Computed values

r²SCAN run on HfTiPt6 (space group P4/mmm, #123) finished: net moment per formula unit = 0.00 μB
PBE run on Mo6IrSi (space group Pm-3, #200) finished: magnetic moment per formula unit = 0.00 μB
r²SCAN run on Cd2P5 (space group F-43m, #216) finished: magnetic moment = 0.00 μB/formula unit
r²SCAN run on AgTaWO6 (space group Imm2, #44) finished: total magnetic moment per formula unit = 0.00 Bohr magnetons
r²SCAN run on Li3Ce2USe6 (space group C2/m) finished: net magnetic moment = 5.00 μB/formula unit
PBEsol run on Mn2CuBe7Al2 (space group R-3m, #166) finished: net magnetisation = 1.36 μB per formula unit
PBEsol run on HfTi2VN4 (space group Cm, #8) finished: magnetic moment = 0.00 μB/formula unit
r²SCAN run on Pd6Ge2P (space group P-62m, #189) finished: total magnetic moment per formula unit = 0.00 μB
r²SCAN run on HfCoNiSi2 (space group I-4m2, #119) (remark: other calculations of this phase find no net moment) finished: magnetic moment = 1.09 μB/formula unit
r²SCAN run on Hf2ZrNi4Si4 (space group Immm) finished: net magnetic moment = 0.00 μB/formula unit
HSEsol run on MgNiO2 (space group C2/m) (remark: not the ground state) finished: total magnetic moment per formula unit = 0.00 Bohr magnetons
r²SCAN+rVV10 run on BiSb2Te4 (space group R-3m) finished: magnetic moment = 0.00 μB/formula unit